DFT results

When CaMgC6P [P3m1, trigonal] (wavelength: 633, thickness: 10) is calculated with r²SCAN, from the optical spectrum, the plasma frequency of the Drude term is 4.25 eV.